| Crystal | Space group | experiment | Functional | Result |
|---|---|---|---|---|
| Ga4Pd2RhLa | R-3m | - | r2SCAN meta-GGA | energy above the hull (EAH) 71 meV/atom; crystal binding energy relative to isolated atoms 4.34 eV/atom; Fermi-level density of states 0.33 per eV per atom; unrenormalised electronic heat capacity coefficient 6.32 mJ/(mol K²); density ρ 8.53 g/cm3 |
| PtSrGe2 | Cmcm | - | r2SCAN meta-GGA | energy above the hull (EAH) 0.0 meV/atom; crystal binding energy relative to isolated atoms 4.60 eV/atom; Fermi-level density of states 0.42 per eV per atom; unrenormalised electronic heat capacity coefficient 4.00 mJ/(mol K²); density ρ 8.18 g/cm3; formation energy with SOC -0.782 eV/atom |
| Au2AgMg | Fm-3m | - | r2SCAN meta-GGA | energy above the hull (EAH) 22 meV/atom; crystal binding energy relative to isolated atoms 3.20 eV/atom; Fermi-level density of states 0.27 per eV per atom; unrenormalised electronic heat capacity coefficient 2.52 mJ/(mol K²); density ρ 12.5 g/cm3; formation energy with SOC -0.337 eV/atom |
| Zr2CoRh | Pmc21 | - | r2SCAN meta-GGA | energy above the hull (EAH) 75 meV/atom; crystal binding energy relative to isolated atoms 5.91 eV/atom; Fermi-level density of states 0.47 per eV per atom; unrenormalised electronic heat capacity coefficient 4.40 mJ/(mol K²); density ρ 8.30 g/cm3 |
| Zn5Ag2 | R-3m | - | r2SCAN meta-GGA | energy above the hull (EAH) 70 meV/atom; crystal binding energy relative to isolated atoms 1.84 eV/atom; Fermi-level density of states 0.20 per eV per atom; unrenormalised electronic heat capacity coefficient 3.29 mJ/(mol K²); density ρ 8.56 g/cm3 |
| AlPdY6 | I4/mmm | - | r2SCAN meta-GGA | energy above the hull (EAH) 98 meV/atom; crystal binding energy relative to isolated atoms 4.32 eV/atom; Fermi-level density of states 0.73 per eV per atom; unrenormalised electronic heat capacity coefficient 13.76 mJ/(mol K²); density ρ 4.88 g/cm3 |
| ZnCu5P | P4/mmm | - | r2SCAN meta-GGA | energy above the hull (EAH) 41 meV/atom; crystal binding energy relative to isolated atoms 3.53 eV/atom; Fermi-level density of states 0.33 per eV per atom; unrenormalised electronic heat capacity coefficient 5.46 mJ/(mol K²); density ρ 7.81 g/cm3 |
| Au2CuRhBa6 | R3 | - | r2SCAN meta-GGA | energy above the hull (EAH) 69 meV/atom; crystal binding energy relative to isolated atoms 3.20 eV/atom; Fermi-level density of states 0.52 per eV per atom; unrenormalised electronic heat capacity coefficient 12.1 mJ/(mol K²); density ρ 5.51 g/cm3; formation energy with SOC -0.349 eV/atom |
| BaIn2Sn9 | R-3m | - | r2SCAN meta-GGA | energy above the hull (EAH) 215 meV/atom; crystal binding energy relative to isolated atoms 2.99 eV/atom; Fermi-level density of states 0.51 per eV per atom; unrenormalised electronic heat capacity coefficient 14.5 mJ/(mol K²); density ρ 6.48 g/cm3; formation energy with SOC 0.024 eV/atom |
| Al3Cu2PdZrSc2 | Amm2 | - | r2SCAN meta-GGA | energy above the hull (EAH) 20 meV/atom; crystal binding energy relative to isolated atoms 4.65 eV/atom; Fermi-level density of states 0.68 per eV per atom; unrenormalised electronic heat capacity coefficient 14.31 mJ/(mol K²); density ρ 5.39 g/cm3 |
| Nb3CAs | Cmcm | - | r2SCAN meta-GGA | energy above the hull (EAH) 7 meV/atom; crystal binding energy relative to isolated atoms 6.63 eV/atom; Fermi-level density of states 0.44 per eV per atom; unrenormalised electronic heat capacity coefficient 5.25 mJ/(mol K²); density ρ 8.18 g/cm3 |
| AcPtH2 | R-3m | - | r2SCAN meta-GGA | energy above the hull (EAH) 0.0 meV/atom; crystal binding energy relative to isolated atoms 4.28 eV/atom; Fermi-level density of states 0.33 per eV per atom; unrenormalised electronic heat capacity coefficient 3.12 mJ/(mol K²); density ρ 10.22 g/cm3; formation energy with SOC -0.798 eV/atom |
| BiY4S2 | Cmcm | - | r²SCAN+rVV10 | energy above the hull (EAH) 4 meV/atom; crystal binding energy relative to isolated atoms 5.38 eV/atom; Fermi-level density of states 0.31 per eV per atom; unrenormalised electronic heat capacity coefficient 5.11 mJ/(mol K²); density ρ 5.97 g/cm3; formation energy with SOC -1.649 eV/atom |
| ZnRh2Zr | Fm-3m | - | r2SCAN meta-GGA | energy above the hull (EAH) 0.0 meV/atom; crystal binding energy relative to isolated atoms 5.36 eV/atom; Fermi-level density of states 0.18 per eV per atom; unrenormalised electronic heat capacity coefficient 1.72 mJ/(mol K²); density ρ 9.82 g/cm3 |
| Ta3In2Se6 | R32 | - | r2SCAN meta-GGA | energy above the hull (EAH) 3 meV/atom; crystal binding energy relative to isolated atoms 4.79 eV/atom; Fermi-level density of states 0.29 per eV per atom; unrenormalised electronic heat capacity coefficient 7.6 mJ/(mol K²); density ρ 7.64 g/cm3; formation energy with SOC -0.796 eV/atom |
| GaCuLa | P-6m2 | - | r2SCAN meta-GGA | energy above the hull (EAH) 20 meV/atom; crystal binding energy relative to isolated atoms 4.04 eV/atom; Fermi-level density of states 0.52 per eV per atom; unrenormalised electronic heat capacity coefficient 3.66 mJ/(mol K²); density ρ 6.82 g/cm3 |
| Pt2GeSi2 | P2_1/m | - | r2SCAN meta-GGA | energy above the hull (EAH) 107 meV/atom; crystal binding energy relative to isolated atoms 5.36 eV/atom; Fermi-level density of states 0.31 per eV per atom; unrenormalised electronic heat capacity coefficient 3.65 mJ/(mol K²); density ρ 10.08 g/cm3; formation energy with SOC -0.429 eV/atom |
| Cr2Te3 | P-31c | density = 7 g/cm³ | r2SCAN meta-GGA | energy above the hull (EAH) 0.0 meV/atom; crystal binding energy relative to isolated atoms 3.22 eV/atom; Fermi-level density of states 0.23 per eV per atom; unrenormalised electronic heat capacity coefficient 2.70 mJ/(mol K²); density ρ 6.28 g/cm3; formation energy with SOC -0.456 eV/atom |
| Bi4AgRh3Ba2 | P-4m2 | - | r²SCAN+rVV10 | energy above the hull (EAH) 60 meV/atom; crystal binding energy relative to isolated atoms 4.02 eV/atom; Fermi-level density of states 0.63 per eV per atom; unrenormalised electronic heat capacity coefficient 15.0 mJ/(mol K²); density ρ 9.94 g/cm3; formation energy with SOC -0.450 eV/atom |
| Sc11Si10 | I4/mmm | - | r2SCAN meta-GGA | energy above the hull (EAH) 51 meV/atom; crystal binding energy relative to isolated atoms 5.14 eV/atom; Fermi-level density of states 0.60 per eV per atom; unrenormalised electronic heat capacity coefficient 29.4 mJ/(mol K²); density ρ 3.33 g/cm3 |
| MnRuRhZn | F-43m | - | r2SCAN meta-GGA | energy above the hull (EAH) 63 meV/atom; crystal binding energy relative to isolated atoms 4.35 eV/atom; Fermi-level density of states 0.56 per eV per atom; unrenormalised electronic heat capacity coefficient 5.24 mJ/(mol K²); density ρ 10.15 g/cm3 |
| Mn6O5F7 | C2 | - | r²SCAN+U | energy above the hull (EAH) 38 meV/atom; Fermi-level density of states 0.05 per eV per atom; unrenormalised electronic heat capacity coefficient 2.2 mJ/(mol K²); density ρ 4.43 g/cm3 |
| CsPbC2O6 | C2/c | - | r2SCAN meta-GGA | energy above the hull (EAH) 53 meV/atom; crystal binding energy relative to isolated atoms 5.06 eV/atom; Fermi-level density of states 0.24 per eV per atom; unrenormalised electronic heat capacity coefficient 5.7 mJ/(mol K²); density ρ 4.72 g/cm3; formation energy with SOC -1.451 eV/atom |
| NiScY2 | Pnma | - | r2SCAN meta-GGA | energy above the hull (EAH) 35 meV/atom; crystal binding energy relative to isolated atoms 4.43 eV/atom; Fermi-level density of states 1.11 per eV per atom; unrenormalised electronic heat capacity coefficient 10.44 mJ/(mol K²); density ρ 4.78 g/cm3 |
| CuRhTi | I4mm | - | r2SCAN meta-GGA | energy above the hull (EAH) 31 meV/atom; crystal binding energy relative to isolated atoms 5.19 eV/atom; Fermi-level density of states 0.35 per eV per atom; unrenormalised electronic heat capacity coefficient 2.49 mJ/(mol K²); density ρ 8.63 g/cm3 |
| Sn4ZnMg3Sr2 | P-4m2 | - | r2SCAN meta-GGA | energy above the hull (EAH) 56 meV/atom; crystal binding energy relative to isolated atoms 2.76 eV/atom; Fermi-level density of states 0.18 per eV per atom; unrenormalised electronic heat capacity coefficient 4.2 mJ/(mol K²); density ρ 4.84 g/cm3; formation energy with SOC -0.437 eV/atom |
| MnAu2Ge | Pmma | - | r2SCAN meta-GGA | energy above the hull (EAH) 113 meV/atom; crystal binding energy relative to isolated atoms 3.60 eV/atom; Fermi-level density of states 0.35 per eV per atom; unrenormalised electronic heat capacity coefficient 3.28 mJ/(mol K²); density ρ 12.21 g/cm3; formation energy with SOC -0.124 eV/atom |
| Ca2Mn2C3 | C2/m | - | r2SCAN meta-GGA | energy above the hull (EAH) 109 meV/atom; crystal binding energy relative to isolated atoms 4.87 eV/atom; Fermi-level density of states 0.34 per eV per atom; unrenormalised electronic heat capacity coefficient 5.60 mJ/(mol K²); density ρ 4.07 g/cm3 |
| Tc8N | P-3m1 | - | r2SCAN meta-GGA | energy above the hull (EAH) 12 meV/atom; crystal binding energy relative to isolated atoms 6.17 eV/atom; Fermi-level density of states 0.74 per eV per atom; unrenormalised electronic heat capacity coefficient 15.75 mJ/(mol K²); density ρ 11.04 g/cm3 |
| NiIrZnSn | F-43m | - | r2SCAN meta-GGA | energy above the hull (EAH) 119 meV/atom; crystal binding energy relative to isolated atoms 4.27 eV/atom; Fermi-level density of states 0.58 per eV per atom; unrenormalised electronic heat capacity coefficient 5.44 mJ/(mol K²); density ρ 12.39 g/cm3; formation energy with SOC -0.126 eV/atom |
| Ta3SiS6 | P6_3/mcm | - | r2SCAN meta-GGA | energy above the hull (EAH) 84 meV/atom; crystal binding energy relative to isolated atoms 5.65 eV/atom; Fermi-level density of states 0.25 per eV per atom; unrenormalised electronic heat capacity coefficient 5.9 mJ/(mol K²); density ρ 6.77 g/cm3; formation energy with SOC -1.019 eV/atom |
| Fe2BaAs2 | I4/mmm | Sommerfeld coefficient = 5.1 mJ/(mol K²) | r2SCAN meta-GGA | energy above the hull (EAH) 0.0 meV/atom; crystal binding energy relative to isolated atoms 4.11 eV/atom; Fermi-level density of states 0.09 per eV per atom; unrenormalised electronic heat capacity coefficient 1.00 mJ/(mol K²); density ρ 6.15 g/cm3 |